Simulation summary

[hybrid DFT (HSE06)] Mg2Zn2SSe3 [P3m1]: density = 3.899 g/cm³, mean distance to the nearest neighbour = 2.476 Å, lattice constant a = 4.064 Å, lattice constant c = 13.35 Å, mean distance from the Zn site to its 4 nearest neighbours = 2.465 Å
[DFT (r2SCAN)] ScEu2SbO6 [Fm-3m, no. 225]: electron effective mass = 0.56 m_e
[r2SCAN+rVV10] PuAgI4 [P2/m, no. 10]: electron mass (along b) = 45 m_e
[hybrid DFT (HSE06)] SnGaSb [P-3m1, no. 164], +1.5% uniaxial strain along [1-100]: energy relative to the unstrained cell = 1.534 meV/atom, uniaxial stress, positive in tension = 1.054 GPa
[DFT (r2SCAN)] Pd2V [Immm, no. 71]: lowest optical phonon at the zone centre (negative if imaginary) = 137.2 cm⁻¹, electron-phonon coupling constant λ = 0.451, electrons' mean free path at 300 K = 5.912 nm
[r2SCAN+U] InSc3Cu3Ba3O12 [I222, no. 23] (remark: the magnetic order is undecided): magnetic moment = 0.14 μB/atom
[hybrid DFT (HSE06)] NiNb (110) surface [P4/mmm, no. 123], 9.6 Å film: density of states within about 0.2 eV of the Fermi level = 0.727 states/eV per atom
[DFT (r2SCAN)] Cr14WV [Cmmm, no. 65]: states at the Fermi level per eV per atom of its element (V 3d) = 0.49, states at the Fermi level per eV per atom of its element (W 5d) = 0.25, states at the Fermi level per eV per atom of its element (Cr 3d) = 0.11
[hybrid DFT (HSE06)] C12H4I4Se2S4 [P-1, no. 2], at 2 GPa: computed band gap = 0.19 eV
[DFT-LDA] Al2Ga2PSb3 [Cm, no. 8]: volume = 25.8 Å³/atom
[PET-OMat-S (machine-learned potential)] Ba3PtAu2P3 [R32]: lowest optical phonon at the zone centre (negative if imaginary) = 50.99 cm⁻¹
[r2SCAN+rVV10 with HSE06 band edges] CuGaSe2(110)/MoO3(100) stack: valence offset (film less substrate) = 2.47 eV, conduction offset (film less substrate) = 0.63 eV
[r2SCAN+rVV10] PuSr2Cl8 [C2/m, no. 12]: effective density of valence states at 300 K = 5.7e+19 per cm³, distance to the next valence band of its spin = 0.13 eV, distance to the valence top of the other spin = 0.27 eV
[DFT (r2SCAN)] Li2P2S6 [C2/m]: formation energy = -0.68 eV/atom
[r2SCAN+rVV10 shifted to the HSE06 gap] SnCaK2Se4 [I-42m, no. 121]: refractive index at long wavelengths = 2.28, electronic permittivity = 5.22, refractive index at 589 nm = 2.44, birefringence at long wavelengths = 0.095, birefringence at 589 nm = 0.112, Abbe number = 9.2
[r2SCAN+U+rVV10] CrCs2Cl4 [Cmce, no. 64]: Curie temperature = 115 K, mean field temperature = 273 K, Curie Weiss temperature = 273 K, magnon bandwidth = 71 meV [measured: CrCs2Cl4 (K2NiF4 type, I4/mmm): Curie temperature 58 K (approximate)]
[r2SCAN+U] VCrO3 [R3c, no. 161], at 300 K: lattice thermal conductivity (a) = 28 W/(m K), lattice thermal conductivity (b) = 28 W/(m K), lattice thermal conductivity (c) = 31 W/(m K)
[DFT (r2SCAN)] AuPd8P2 [C2/m, no. 12]: field gradient Vzz (P) = -1.84 ×10²¹ V/m², field gradient's asymmetry (P) = 0.70
[DFT-LDA] Zn4Au3Rb3 (10-11) surface [P-3m1, no. 164]: work function = 2.92 eV
[DFT (r2SCAN)] VScSi [P4/nmm, no. 129]: plasma frequency = 3.39 eV, rms Fermi velocity = 3.85 ×10⁵ m/s, resistivity times mean free path = 17.3 ×10⁻¹⁶ Ω m², lowest plasma frequency = 2.56 eV, highest plasma frequency = 3.73 eV, resistivity times mean free path along best axis = 14.6 ×10⁻¹⁶ Ω m²
[r2SCAN+rVV10 and r2SCAN] SnPbTe2 [R3m, no. 160]: electron Frohlich coupling = 0.367, electron polaron binding = 5.7 meV, electron polaron mass = 0.24 m_e, mean longitudinal polar phonon = 15 meV
[r2SCAN+rVV10 with HSE06 band edges] bilayer with HfS3 on top of MoSTe (remark: unreliable, as it has next to no gap; this method failed a lab check: barrier for holes): hole barrier from the lower sheet into the upper = 1.520 eV
[r2SCAN+rVV10] ZrMnTlTe3 [Cmcm, no. 63]: field gradient Vzz (Tl) = 3.28 ×10²¹ V/m², field gradient's asymmetry (Tl) = 0.17, field gradient Vzz (Mn) = -2.67 ×10²¹ V/m², field gradient's asymmetry (Mn) = 0.54, quadrupole coupling size (Mn) = 21.3 MHz, highest NQR line (Mn) = 6.09 MHz
[r2SCAN with HSE06 band edges] delafossite InAgO2, substitutional Cl impurity at the O site, in equilibrium with the phases into which the crystal would decompose (remark: further charges may be stable): formation energy with Fermi level at valence band top (charge +1) = 1.34 eV, formation energy with Fermi level at valence band top (charge 0) = 2.90 eV
[r2SCAN+rVV10] C24H20N2O10Pb2 [P-1, no. 2]: formation energy = -0.41 eV/atom
[r2SCAN+rVV10] C14H8F16I2N2 [P-1, no. 2]: electron density of states mass = 6.9 m_e, effective density of conduction states at 300 K = 4.5e+20 per cm³, distance to the next conduction band = 0.08 eV, hole density of states mass = 23 m_e, effective density of valence states at 300 K = 2.8e+21 per cm³, distance to the next valence band = 0.00 eV
[DFT (r2SCAN)] Ga3Ni12Ge [P4/mmm, no. 123]: magnetisation = 0.22 T, spin polarisation at Fermi level = -65 %
[MACE-MPA-0 (machine-learned potential)] AuZr4 [I4/mmm, no. 139]: lowest optical phonon at the zone centre (negative if imaginary) = 68.45 cm⁻¹
[DFT (r2SCAN)] WCe3N6 [Cmc21, no. 36]: electron mass (along c) = 50 m_e
[DFT (r2SCAN)] ScTi2N2 [C2/m], (201) surface: surface energy = 1.97 J/m2
[DFT (r2SCAN)] In5Ag6Mg [C2/m, no. 12]: states at the Fermi level per eV per atom of its element (Ag 4d) = 0.052, states at the Fermi level per eV per atom of its element (In 5s) = 0.13, states at the Fermi level per eV per atom of its element (In 5p) = 0.41
[vdW-DF-cx] L12 Pt3Cr: density of states within about 0.4 eV of the Fermi level = 1.105 states/eV per atom, spin polarisation near the Fermi level = 57.39 %, largest spin moment on one atom = 2.814 μB [measured: ordered moment 2.22 μB (for Cr, 300 K, ordered alloy)]